crystal	symmetry	method	remark	net magnetic moment [μB/formula unit]
Nb3V3GeSi2	P-62m	optPBE-vdW	another spin order may be lower	2.98
intermetallic Tb₂FeGa₈	P4/mmm	r²SCAN	4f moments left out	0.00
intermetallic MnNi₃Al₄	P4/mmm	PBEsol	other calculations of this phase find no net moment	1.94
iron cobalt carbide FeCo₂C	P-3m1	r²SCAN	-	0.00
Mn2Fe5Al	P4/mmm	r²SCAN	-	10.9
intermetallic NaMgPt₂Zn₄	P4/mmm	r²SCAN	-	0.00
ScNi2Al	P63/mmc	r²SCAN	-	0.00
rubidium barium plutonium oxide Rb₂BaPuO₅	Immm	r2SCAN+U	-	0.00
cerium gadolinium tantalum oxide CeGd₂TaO₇	Cmcm	r2SCAN+U	-	0.00
sodium chloride NaCl₃	Pnma	r²SCAN	-	0.00
lithium ruthenium cobalt oxide Li₄RuCo₃O₈	R-3m	r²SCAN	another spin order may be lower	1.00
intermetallic RbAgPb₃	I4mm	r²SCAN	-	0.00
CsAuBr3	I4/mcm	r2SCAN+rVV10	-	0.00
barium zirconium oxide Ba₄ZrO₆	R-3c	r²SCAN	-	0.00
lithium iridium oxide Li₂IrO₄	C2/m	r²SCAN	-	0.00
ThCr2Si2-type SrCo₂P₂	-	PW91	-	0.77
intermetallic PuAg₂	P6/mmm	r²SCAN	-	0.00
LiScBe2Si2	P-3m1	r²SCAN	-	0.00
magnesium tantalum oxide Mg₄Ta₂O₉	P3c1	r²SCAN	-	0.00
Ca₂VGeO₆	P4/mmm	PBEsol	another spin order may be lower	0.82
scandium oxide Sc₂O	R-3m	r2SCAN+rVV10	-	0.00
cobalt aluminum tin silicide Co₂Al₂SnSi	Imma	LDA	-	0.40
LaSbTe₃	Cmcm	r2SCAN+rVV10	-	0.00
titanium niobium oxide Ti₃NbO₈	P2/m	r2SCAN+rVV10	the magnetic order is undecided	0.50